DFT results

We ran r2SCAN+rVV10 on ethylene glycol (C2H6O2) and found that its effective mass of electrons is 1.50 m_0.

We ran r²SCAN on CuAgSiSe3 in P21, monoclinic and found that its effective mass of electrons is 0.13 m_0.

We ran r²SCAN on Li2AgBi3Se6 in C2/m, monoclinic and found that its effective mass of electrons is 0.21 m_0.

When BaZnCl4 in Pnna, orthorhombic is calculated with r2SCAN+rVV10, the effective mass of electrons is 0.51 m_0.